Calculated properties

Crystal & Functional & Remark & Result \\
\hline
Ni3Ga with Sb on 2 of 5 Ga sites & r2SCAN & - & volume change relative to the constituent elements -16.3 %; enthalpy of formation from the elements -0.212 eV/atom; E$_{hull}$ (compound itself excluded from the hull) 0.0052 eV/atom \\
Zn-substituted CuSn (2 of 10 Sn sites) & r2SCAN & it fails the test of stability & volume change relative to the constituent elements -2.12 %; enthalpy of formation from the elements -0.00799 eV/atom; E$_{hull}$ (compound itself excluded from the hull) 0.055 eV/atom \\
AgZn crystal & r2SCAN & - & volume change relative to the constituent elements -2.30 %; enthalpy of formation from the elements -5.98 kJ/mol; E$_{hull}$ (compound itself excluded from the hull) -0.40 kJ/mol \\
Au5Sn with Cu on 8 of 20 Au sites and Zn on 1 of 4 Sn sites & r2SCAN & - & volume change relative to the constituent elements -3.42 %; enthalpy of formation from the elements -0.0455 eV/atom; E$_{hull}$ (compound itself excluded from the hull) 0.0579 eV/atom \\
PtBi$_{2}$ crystal & r2SCAN & - & volume change relative to the constituent elements -11.4 %; enthalpy of formation from the elements -80.1 kJ/mol; E$_{hull}$ (compound itself excluded from the hull) -26.4 kJ/mol; Young's modulus 96.9 GPa; bulk modulus 90 GPa; modulus of elasticity in shear 37 GPa \\
Pt8Al21 & r2SCAN & - & volume change relative to the constituent elements -1.70 %; enthalpy of formation from the elements -2264.9 kJ/mol; E$_{hull}$ (compound itself excluded from the hull) -28.4 kJ/mol; Young's modulus 183.900 GPa; bulk modulus 145.9 GPa; modulus of elasticity in shear 71.3 GPa \\
Ag$_{3}$In in which Fe and Sn respectively replace 2 of 15 Ag and 2 of 5 In atoms & r2SCAN & it fails the test of stability & volume change relative to the constituent elements -5.72 %; enthalpy of formation from the elements 0.0524 eV/atom; E$_{hull}$ (compound itself excluded from the hull) 0.085 eV/atom \\
Pd5Al with Fe on 6 of 20 Pd sites & r2SCAN & it fails the test of stability & volume change relative to the constituent elements -1.19 %; enthalpy of formation from the elements -0.379 eV/atom \\
Ag$_{9}$In$_{4}$ in which Fe and Sb respectively replace 7 of 36 Ag and 6 of 16 In atoms & r2SCAN & it fails the test of stability & volume change relative to the constituent elements -6.34 %; enthalpy of formation from the elements 0.0867 eV/atom; E$_{hull}$ (compound itself excluded from the hull) 0.16 eV/atom \\
AgIn2 with Al on 5 of 16 In sites & r2SCAN & it fails the test of stability & volume change relative to the constituent elements -1.02 %; enthalpy of formation from the elements 0.0245 eV/atom; E$_{hull}$ (compound itself excluded from the hull) 0.061 eV/atom \\
Pt-substituted Cu$_{7}$In$_{3}$ (8 of 28 Cu sites) & r2SCAN & it fails the test of stability & volume change relative to the constituent elements -8.74 %; enthalpy of formation from the elements -0.237 eV/atom; E$_{hull}$ (compound itself excluded from the hull) 0.068 eV/atom \\
Fe-substituted AuSn$_{2}$ (4 of 8 Au sites) & r2SCAN & it fails the test of stability & volume change relative to the constituent elements -0.592 %; enthalpy of formation from the elements 0.0294 eV/atom; E$_{hull}$ (compound itself excluded from the hull) 0.11 eV/atom \\
Ag$_{3}$In crystal & r2SCAN & - & volume change relative to the constituent elements -6.12 %; enthalpy of formation from the elements -15.88 kJ/mol; E$_{hull}$ (compound itself excluded from the hull) 1.72 kJ/mol; Young's modulus 61.100 GPa; bulk modulus 91.4 GPa; modulus of elasticity in shear 22.0 GPa \\
Ga-substituted NiAl$_{3}$ (7 of 24 Al sites) & r2SCAN & - & volume change relative to the constituent elements -5.53 %; enthalpy of formation from the elements -0.364 eV/atom; E$_{hull}$ (compound itself excluded from the hull) 0.042 eV/atom \\
Pt7Sb & r2SCAN & - & volume change relative to the constituent elements -8.23 %; enthalpy of formation from the elements -76.00 kJ/mol; E$_{hull}$ (compound itself excluded from the hull) 15.2 kJ/mol \\
Au$_{5}$Zn$_{8}$ in which Pt and Sn respectively replace 2 of 10 Au and 5 of 16 Zn atoms & r2SCAN & it fails the test of stability & volume change relative to the constituent elements 0.233 %; enthalpy of formation from the elements -0.197 eV/atom; E$_{hull}$ (compound itself excluded from the hull) 0.080 eV/atom \\
Ag$_{9}$In$_{4}$ in which Pt and Bi respectively replace 4 of 36 Ag and 2 of 16 In atoms & r2SCAN & it fails the test of stability & volume change relative to the constituent elements -7.31 %; enthalpy of formation from the elements -0.108 eV/atom; E$_{hull}$ (compound itself excluded from the hull) 0.054 eV/atom \\
Au9In4 & r2SCAN & - & volume change relative to the constituent elements -6.54 %; enthalpy of formation from the elements -188 kJ/mol; E$_{hull}$ (compound itself excluded from the hull) 29 kJ/mol \\
Cu$_{5}$Sn$_{4}$ in which Ag and Sb respectively replace 7 of 15 Cu and 4 of 12 Sn atoms & r2SCAN & it fails the test of stability & volume change relative to the constituent elements -3.45 %; enthalpy of formation from the elements 0.0390 eV/atom; E$_{hull}$ (compound itself excluded from the hull) 0.069 eV/atom \\
Fe-substituted Cu$_{2}$Al$_{3}$ (2 of 8 Cu sites) & r2SCAN & - & volume change relative to the constituent elements 1.34 %; enthalpy of formation from the elements -0.244 eV/atom; E$_{hull}$ (compound itself excluded from the hull) -0.025 eV/atom \\
CuSn with Zn on 5 of 10 Cu sites & r2SCAN & - & volume change relative to the constituent elements -0.256 %; enthalpy of formation from the elements -0.0224 eV/atom; E$_{hull}$ (compound itself excluded from the hull) 0.038 eV/atom \\
Au$_{7}$In$_{3}$ in which Ag and Sb respectively replace 21 of 42 Au and 5 of 18 In atoms & r2SCAN & it fails the test of stability & volume change relative to the constituent elements -5.69 %; enthalpy of formation from the elements -0.0822 eV/atom; E$_{hull}$ (compound itself excluded from the hull) 0.0411 eV/atom \\
CuGa$_{2}$ in which Fe and Sb respectively replace 1 of 7 Cu and 7 of 14 Ga atoms & r2SCAN & it fails the test of stability & volume change relative to the constituent elements -6.48 %; enthalpy of formation from the elements 0.0550 eV/atom; E$_{hull}$ (compound itself excluded from the hull) 0.22 eV/atom \\
Ni$_{3}$Ga$_{7}$ in which Fe and Sb respectively replace 2 of 6 Ni and 7 of 14 Ga atoms & r2SCAN & it fails the test of stability & volume change relative to the constituent elements -14.5 %; enthalpy of formation from the elements 0.00901 eV/atom; E$_{hull}$ (compound itself excluded from the hull) 0.27 eV/atom \\
Au5Sn with Cu on 10 of 20 Au sites and In on 2 of 4 Sn sites & r2SCAN & - & volume change relative to the constituent elements -4.96 %; enthalpy of formation from the elements -0.0488 eV/atom; E$_{hull}$ (compound itself excluded from the hull) 0.058 eV/atom \\
Au$_{3}$In$_{2}$ in which Pd and Sb respectively replace 3 of 12 Au and 2 of 8 In atoms & r2SCAN & - & volume change relative to the constituent elements -2.04 %; enthalpy of formation from the elements -0.262 eV/atom; E$_{hull}$ (compound itself excluded from the hull) 0.021 eV/atom \\
Pd$_{2}$In$_{3}$ crystal & r2SCAN & - & volume change relative to the constituent elements -8.15 %; enthalpy of formation from the elements -270.75 kJ/mol; E$_{hull}$ (compound itself excluded from the hull) -20.70 kJ/mol; Young's modulus 116.700 GPa; bulk modulus 106.0 GPa; modulus of elasticity in shear 44.3 GPa \\
NiZn crystal & r2SCAN & - & volume change relative to the constituent elements -7.31 %; enthalpy of formation from the elements -49.0 kJ/mol; E$_{hull}$ (compound itself excluded from the hull) -30 kJ/mol; Young's modulus 187 GPa; bulk modulus 170 GPa; modulus of elasticity in shear 71 GPa \\
Ni$_{13}$Ga$_{9}$ crystal & r2SCAN & - & volume change relative to the constituent elements -15.0 %; enthalpy of formation from the elements -799 kJ/mol; E$_{hull}$ (compound itself excluded from the hull) -13.9 kJ/mol \\
CoAl crystal & r2SCAN & - & volume change relative to the constituent elements -15.11 %; enthalpy of formation from the elements -104.48 kJ/mol; E$_{hull}$ (compound itself excluded from the hull) -48.18 kJ/mol; Young's modulus 284.400 GPa; bulk modulus 195.0 GPa; modulus of elasticity in shear 113.200 GPa \\
Cu$_{10}$Sb$_{3}$ crystal & r2SCAN & - & volume change relative to the constituent elements -11.7 %; enthalpy of formation from the elements 108.0 kJ/mol; E$_{hull}$ (compound itself excluded from the hull) 108 kJ/mol \\
Cu$_{10}$Sn$_{3}$ in which Ni and Sb respectively replace 4 of 20 Cu and 2 of 6 Sn atoms & r2SCAN & - & volume change relative to the constituent elements -11.23 %; enthalpy of formation from the elements -0.0192 eV/atom; E$_{hull}$ (compound itself excluded from the hull) 0.0703 eV/atom \\